DFT results

V3Al in P4/mmm was studied in r2SCAN meta-GGA, where its CIELAB lightness equals 78, its a* (CIELAB colour) equals 0.00, its CIELAB b* equals 4 and its CIELAB chroma C* equals 4.